Computed values

[r²SCAN, of the electrons alone, at long wavelengths] TlAlMo2O8 (P-3m1): refractive index = 1.805, birefringence = 0.057
[r²SCAN] cubic Mg2PbRh (Fm-3m): calculated band gap = 0.0 eV
[GGA-PBEsol] Ni2Al2Ge (P-3m1): phonon-limited resistivity at 300 K along the best direction = 6.17 μΩ cm, ratio of the highest to the lowest resistivity by direction = 2.79, phonon-limited resistivity at 77 K by Ziman's formula = 0.94 μΩ cm, rise of the phonon-limited resistivity with temperature at 300 K = 0.382 % per K, Drude lifetime of the electrons at 300 K = 21.5 fs, plasma energy in PBEsol = 5.39 eV
[GGA-PBE] Zr3Ga (I-4): volume = 21 Å³/atom
[MACE-MPA-0 (machine-learned potential)] trigonal Ge3Pd6Si3Ti (P3m1) (remark: not the ground state): formation energy = -0.3 eV/atom
[WC] trigonal NTaW (P3m1): volume = 13 Å³/atom
[r²SCAN+rVV10] tetragonal CuLi2S4V (P-42m): density = 2.33 g/cm³, energy above competing phases = 21 meV/atom, cohesive energy = 4.13 eV/atom
[GGA-PBEsol] Rb4Br3F (Pm-3m): volume = 37 Å³/atom
[PBE0@PBE] cubic HfO4Si (F-43m): calculated smallest direct gap = 7.148 eV
[SCAN] hexagonal ILi, applied [11-20]–[0001] shear of +4.5%: energy relative to the unstrained cell = 0.354 meV/atom, shear stress = 0.106 GPa
[r²SCAN+U+rVV10] CaMn2O4 (I41/a): density = 4.43 g/cm³, energy above competing phases = 71 meV/atom; vs lab value: CaMn2O4 (marokite, Pbcm): density = 4.64 g/cm³ (single crystal)
[r²SCAN+rVV10] La3Ge3Cl2 (C2/m): density = 5.66 g/cm³, energy above competing phases = -47 meV/atom, cohesive energy = 5.06 eV/atom, states at Fermi level = 0.27 per eV per atom
[GGA-PBE] tetragonal MgPRb (P4/nmm): calculated band gap = 1.5 eV
[r²SCAN] orthorhombic KLuO4Ti (Pnma): density = 5.12 g/cm³, energy above competing phases = 54 meV/atom, cohesive energy = 6.23 eV/atom
[HSE06@PBE] rhombohedral AlInN2 (R3m), (0001)-plane biaxial strain: +1.6%: calculated band gap = 1.9 eV; vs lab value: Al0.5In0.5N (alloy, wurtzite, P63mc): optical gap = 2.56 eV (film, sputtered on sapphire, degenerate n-type 10^20-10^21 cm-3, Burstein-Moss shifted)
[r²SCAN+rVV10] cubic Cu7Pt (Fm-3m): density = 11.18 g/cm³, energy above competing phases = -6 meV/atom, cohesive energy = 4.46 eV/atom, states at Fermi level = 0.24 per eV per atom